Calculated properties

La2O4SeTeY2 (Amm2); r2SCAN+D3(BJ); unit-cell volume (Z = 2): 394.8 Å³
Hg2SrTl (Fm-3m); PBE+rVV10L; unit-cell volume: 449.2 Å³; number of atoms in the cell: 16
double perovskite Ba2LuNbO6; BEEF-vdW; unit-cell volume (40 atoms): 607.0 Å³
Ca16Ge15N32Ti (I-4); r2SCANh; unit-cell volume: 1682 Å³; number of atoms in the cell: 128
F6Hg3Ta (P-31m); r2SCAN+rVV10; unit-cell volume: 163.9 Å³; number of formula units Z: 1
PtBi2 (P31m); rev-vdW-DF2; unit-cell volume (9 atoms): 237.4 Å³; volume per atom: 26.38 Å³
Ti6NbRh5 (Immm); r2SCAN; unit-cell volume (24 atoms): 359.5 Å³; volume per atom: 14.98 Å³
AuLaS (Pnma); PBE; unit-cell volume (Z = 4): 329.8 Å³
Cu2MnHfS4 (Fmm2); HSE06; unit-cell volume: 666.2 Å³; number of atoms in the cell: 32
CrN3Ti2 (Immm); SevenNet-l3i5 (machine-learned potential); unit-cell volume (Z = 2): 112.1 Å³
Si5C3Ge2 (Imm2); HSE06; unit-cell volume (Z = 2): 267.1 Å³; volume per atom: 13.36 Å³
C6NH6Br3 (P2_1/m); MACE-MPA-0+D3(BJ) (machine-learned potential); unit-cell volume (32 atoms): 466.0 Å³; volume per atom: 14.56 Å³
Pt3Al5 (Cmmm); SevenNet-l3i5 (machine-learned potential); unit-cell volume: 236.2 Å³; number of atoms in the cell: 16
LiNaO6Ta2 (Amm2); MACE-MPA-0+D3(BJ) (machine-learned potential); unit-cell volume: 249.4 Å³; number of atoms in the cell: 20; volume per atom: 12.47 Å³
As2Cs5Cu (R-3m); PBEsol; unit-cell volume (hexagonal axes, Z = 3): 888.9 Å³; volume per atom: 37.04 Å³
B90PdTa44 (C2/m); r2SCAN; unit-cell volume: 2465 Å³; number of atoms in the cell: 270
N10Ta5V (Amm2); MACE-MPA-0 (machine-learned potential); unit-cell volume (32 atoms): 402.9 Å³
Cr6Ge6Hf (Amm2); r2SCAN; unit-cell volume (26 atoms): 388.4 Å³
ordered Sn0.0625Ge0.9375 (P3m1); LDA; unit-cell volume: 360.0 Å³; number of atoms in the cell: 16
potassium hexabromoplatinate(IV) (K2PtBr6) (P4/mnc); PET-OMAD-S (machine-learned potential); unit-cell volume (18 atoms): 535.6 Å³
O9Pb2V3 (Cc); PBE+U; unit-cell volume (Z = 4): 808.6 Å³; volume per atom: 14.44 Å³
Ti2AsTe (P-6m2); r2SCAN; unit-cell volume (Z = 1): 80.40 Å³
CaLa2ZrO6 (R-3); MACE-MPA-0 (machine-learned potential); unit-cell volume (hexagonal axes, Z = 3): 463.4 Å³
CHf4 (Pm-3m); r2SCAN (remark: doubtful); unit-cell volume: 94.01 Å³; number of atoms in the cell: 5